DFT results

At the DFT-HSE06 level, Ca6NiCu5As6 (P-62m) shows a conventional cell volume of 365.6 Å³, a number of atoms in the cell of 18 and a volume per atom of 20.31 Å³. At the DFT-PBEsol level, Mg2V2O7 (C2/m) shows a volume of the conventional unit cell (22 atoms) of 265.0 Å³. According to PBE+D3(BJ), Sn2HfS6 (P-3m1) has a cell volume V (9 atoms) of 199.8 Å³. At the MACE-MPA-0+D3(BJ) (machine-learned potential) level, BiSb3Te6 (Cm) shows a volume of the conventional unit cell of 657.8 Å³ and a number of atoms in the cell of 20. At the PET-OMAD-S (machine-learned potential) level, Nb3MoRu2 (Cmmm) shows a cell volume V (Z = 2) of 188.6 Å³ and a volume per atom of 15.72 Å³. According to r²SCAN0, Tl3AsS4 (Pnma) has a unit cell volume (Z = 4) of 919.0 Å³. At the DFT (LDA) level, Pb2TaSnO6 (P4/mmm) shows a unit cell volume (10 atoms) of 131.9 Å³ and a volume per atom of 13.19 Å³. At the DFT-PBEsol level, Na2CuCaYS4 (P-42m) shows a cell volume V (9 atoms) of 221.7 Å³. According to DFT-r2SCAN, Ti13Si3B20 (P-6m2) has a cell volume of 348.5 Å³, a number of formula units Z of 1 and a volume per atom of 9.680 Å³. According to DFT-PBEsol, Al3B2P3Sb2 (R3m) has a volume of the unit cell (hexagonal axes) of 584.7 Å³ and a number of atoms in the cell of 30. At the r²SCAN+D4 level, ilmenite-type nickel(II) titanate shows a unit-cell volume (hexagonal axes, Z = 6) of 297.9 Å³. At the r²SCAN+rVV10 level, grumiplucite (Bi2HgS4) shows a unit cell volume of 709.8 Å³ and a number of formula units Z of 4.